First-principles data

r2SCAN gives LaF3 (P63cm) a conventional cell volume of 328.1 Å³ and a number of atoms in the cell of 24.
r2SCAN gives Sr2Ca3Mg4 (P-3m1) a conventional cell volume of 318.3 Å³, a number of atoms in the cell of 9 and a volume per atom of 35.37 Å³.
PBEsol gives MgCd4HgSe6 (Cm) a conventional cell volume (24 atoms) of 672.5 Å³.
PET-MAD (a learned potential that was trained on r2SCAN), at its own relaxed structure and not DFT's gives PbCl2-type thorium disulphide (Pnma) a conventional cell volume of 267.0 Å³, a number of atoms in the cell of 12 and a volume per atom of 22.25 Å³.
PET-OMAD-S (machine-learned potential) gives beta-Y2Si2O7 (C2/m) a conventional cell volume (22 atoms) of 285.0 Å³.
HSE06+D3 gives C4H20B4Cl2N2O6 (P-1) a conventional cell volume (38 atoms) of 359.4 Å³.
PBEsol predicts that PdNiSi2 (Pmn2_1) has a conventional cell volume of 106.1 Å³ and a number of formula units Z of 2.
r2SCAN gives Cs2KMoBrF5 (I4mm) a conventional cell volume of 474.0 Å³ and a number of formula units Z of 2.
r2SCAN gives KPdPb (Pnma) a conventional cell volume of 319.4 Å³ and a number of formula units Z of 4.
r2SCAN+rVV10 gives Hf2Si3Bi2 (P1) a conventional cell volume (Z = 11) of 1699 Å³.
r2SCAN+rVV10 gives Cs2CuO3 (Cmcm) a conventional cell volume of 517.0 Å³ and a number of atoms in the cell of 24.
r2SCAN gives Zn15Hf16RuO48 (P1) a conventional cell volume of 936.8 Å³ and a number of atoms in the cell of 80.
PBEsol predicts that V2CoAl (Immm) has a conventional cell volume (Z = 2) of 97.23 Å³.
PBE gives fcc gold a conventional cell volume (4 atoms) of 71.65 Å³.
PBEsol gives IrO3 (R-3c) a conventional cell volume (hexagonal axes, 24 atoms) of 253.9 Å³.
SCAN+rVV10 predicts that Pb3SiO8 (Cmmm) has a conventional cell volume of 292.4 Å³ and a number of formula units Z of 2.
r2SCAN+rVV10 predicts that defect chalcopyrite mercury selenogallate has a conventional cell volume (Z = 2) of 358.4 Å³.
PET-OMAD-S+D3(BJ) (machine-learned potential) predicts that CsRb2Au3As2 (R-3m) has a conventional cell volume (hexagonal axes) of 653.7 Å³ and a number of atoms in the cell of 24.
OFR2 predicts that SrSe2 (C2/c) has a conventional cell volume of 339.6 Å³ and a number of atoms in the cell of 12.
PET-OMat-S+D3(BJ) (machine-learned potential) predicts that Te2As2S (R-3m) has a conventional cell volume (hexagonal axes) of 372.0 Å³, a number of atoms in the cell of 15 and a volume per atom of 24.80 Å³.
r2SCAN predicts that InAlB2N4 (Pm) has a conventional cell volume of 82.09 Å³ and a number of atoms in the cell of 8.
PET-MAD-S 1.6 (machine-learned potential) predicts that Rb3LuBrCl5 (P1) has a conventional cell volume (Z = 1) of 352.6 Å³.
PBEsol predicts that trigonal BaSi2 (P-3m1) has a conventional cell volume (3 atoms) of 73.90 Å³.
r2SCAN predicts that BaPd2S4 (P2_1/m) has a conventional cell volume (14 atoms) of 327.6 Å³ and a volume per atom of 23.40 Å³.